{"formula": "alpha-AlLiO₂", "sg": "R3̄m, #166", "case": "shear strain of +2.25% between the [0001] and [11̄00] directions", "xc": "r2SCAN", "calculated direct gap Eg,dir [eV]": 7.520}
{"formula": "brucite (MgH₂O₂)", "case": "shear strain of +1.2% between the [112̄0] and [11̄00] directions", "xc": "LDA", "calculated direct gap Eg,dir [eV]": 4.435}